At the HSE06 level, greenockite (CdS) shows a calculated largest energy gap near the Fermi level of 2.213 eV and a calculated ε(lowest unoccupied) − ε(highest occupied) of 2.213 eV. When it is measured, the band gap is 2.5 eV (298 K).
According to HSE06, CsInNpF6 in P312 has a calculated direct gap E_g^dir of 3.85 eV.